DFT results

Within HSE06+SOC, tetragonal zirconium silicon telluride (ZrSiTe) (space group P4/nmm) is found to have a undoped Seebeck coefficient with scattering by density of states (300 K) of 3 μV/K, a undoped Seebeck coefficient with scattering by density of states (600 K) of 8 μV/K and a undoped Seebeck coefficient with scattering by density of states (900 K) of 12 μV/K.
Within HSE06+SOC, monoclinic Cu2HgSnSeS3 (space group Cm) is found to have a undoped Seebeck coefficient with scattering by density of states (600 K) of -492 μV/K and a undoped Seebeck coefficient with scattering by density of states (900 K) of -316 μV/K.
Within HSE06+SOC, CdGaSbTe (space group R3m) is found to have a undoped Seebeck coefficient with scattering by density of states (300 K) of -696 μV/K, a undoped Seebeck coefficient with scattering by density of states (600 K) of -355 μV/K and a undoped Seebeck coefficient with scattering by density of states (900 K) of -235 μV/K.
monoclinic silver orthoarsenate (Ag3AsO4) (space group C2/c) was studied in r2SCAN+SOC (remark: The undoped crystal's own electrons and holes change the coefficient by 10 μV/K or more up to 10¹⁹ per cm³ at 600 K and up to 10²⁰ at 900 K, and the second set's often at heavier doping and lower temperature too. Those values, of which some even have their sign reversed, hang on the gap, and on giving electrons and holes the same relaxation time. r2SCAN usually makes a gap too narrow. HSE06 gives these bands a gap of 1.28 eV), where its undoped Seebeck coefficient with scattering by density of states (300 K) equals -632 μV/K, its undoped Seebeck coefficient with scattering by density of states (600 K) equals -345 μV/K and its undoped Seebeck coefficient with scattering by density of states (900 K) equals -249 μV/K.